Computed values

Task: estimate the vdW-DF-cx result for BiS$_{3}$Sc$_{2}$Y$_{2}$ in Cmmm, #65.
Answer: conventional cell volume 341.5 Å³ and number of formula units Z 2

Task: estimate the PET-OMAD-S+D3(BJ) (machine-learned potential) result for Al2SeS in P3m1.
Answer: conventional cell volume (16 atoms) 350.5 Å³

Q: What does MACE-MPA-0+D3(BJ) (machine-learned potential) give for AlIn$_{3}$O$_{6}$ in R3, #146?
A: The conventional cell volume (hexagonal axes) is 350.5 Å³ and the number of formula units Z is 3.

Task: estimate the r²SCAN result for O$_{7}$S$_{2}$Ti in R3, #146.
Answer: conventional cell volume (hexagonal axes, Z = 3) 427.5 Å³ and volume per atom 14.25 Å³

Task: estimate the SCAN result for scheelite-type hafnium germanate.
Answer: conventional cell volume (Z = 4) 246.2 Å³

Task: estimate the GGA-PBE result for H$_{2}$PdTa$_{2}$ in I4/mmm, #139.
Answer: conventional cell volume 109.7 Å³ and number of atoms in the cell 10

Q: What does PET-MAD-S 1.6 (machine-learned potential) give for O$_{8}$Ti$_{3}$Zr in C2/m, #12?
A: The conventional cell volume is 263.9 Å³ and the number of formula units Z is 2.

Q: What does r²SCAN+U give for arsenic pentoxide in C2/c, #15?
A: The conventional cell volume is 318.6 Å³, the number of atoms in the cell is 28 and the volume per atom is 11.38 Å³.

Task: estimate the HSE result for orthorhombic dicalcium silicide.
Answer: conventional cell volume 332.8 Å³ and number of formula units Z 4

Task: estimate the MACE-MPA-0 (machine-learned potential) result for AuBaMg$_{2}$Pt in I4mm, #107.
Answer: conventional cell volume 245.7 Å³ and number of formula units Z 2

Q: What does SevenNet-l3i5+D3(BJ) (machine-learned potential) give for ordered Hf$_{0.75}$Zr$_{0.25}$O$_{2}$ in P1, #1?
A: The conventional cell volume (12 atoms) is 139.3 Å³.

Task: estimate the r²SCAN result for Pt4Pd in R-3m.
Answer: conventional cell volume (hexagonal axes) 228.0 Å³ and number of formula units Z 3

Task: estimate the r²SCAN+rVV10 result for BiCuO$_{4}$Ti in Pc, #7.
Answer: conventional cell volume 725.2 Å³, number of atoms in the cell 56 and volume per atom 12.95 Å³

Task: estimate the DFT-LDA result for As$_{3}$B$_{2}$Ga in I$\bar{4}$m2, #119.
Answer: conventional cell volume (Z = 2) 191.2 Å³

Q: What does PET-OMAD-S (machine-learned potential) give for Mg2HgBN3 in I4/mmm?
A: The conventional cell volume (28 atoms) is 335.9 Å³.

Task: estimate the r²SCAN result for FLuO$_{3}$Se in P2$_{1}$/m, #11.
Answer: conventional cell volume (12 atoms) 191.5 Å³